PBEsol+DMFT run on TiSnS2Se2 [Pm], at 6 GPa finished: Sommerfeld coefficient γ = 2.868 mJ/(mol K²)
DFT-r2SCAN run on La6PdIn2 [P-62m] finished: E_hull = 26 meV per atom, cohesive energy = 4.11 eV/atom, D(E_F) = 0.94 per eV per atom, band-structure Sommerfeld coefficient γ_band = 19.89 mJ/(mol K²), calculated density = 6.65 g/cm^3
DFT-r2SCAN run on Ti₅B₆ [Cmmm, No. 65] finished: E_hull = 3 meV per atom, cohesive energy = 6.46 eV/atom, D(E_F) = 0.36 per eV per atom, band-structure Sommerfeld coefficient γ_band = 9.2 mJ/(mol K²), calculated density = 4.59 g/cm^3
DFT-r2SCAN run on Ca₂FeIr₂ [Immm, No. 71] finished: E_hull = 11 meV per atom, cohesive energy = 4.97 eV/atom, D(E_F) = 0.83 per eV per atom, band-structure Sommerfeld coefficient γ_band = 9.80 mJ/(mol K²), calculated density = 8.58 g/cm^3, ΔE_f with SOC = -0.352 eV/atom